Calculated properties

Na2MoO2F4·H2O (space group P212121, No. 19) / r2SCAN+rVV10 / electron occupation of the 2p subshell per fluorine atom 5.6 / VBM-referenced center of mass of the occupied F 2p partial DOS -2.58 eV
yttrium scandium ruthenium silicide (YScRuSi2) (space group I-4m2, No. 119) / r2SCAN meta-GGA / electron occupation of the 4d subshell per yttrium atom 2.1 / occupied Y 4d band centre relative to EF -2.45 eV / electron occupation of the 3d subshell per scandium atom 1.9 / occupied Sc 3d band centre relative to EF -2.23 eV / electron occupation of the 4d subshell per ruthenium atom 7.5 / occupied Ru 4d band centre relative to EF -2.19 eV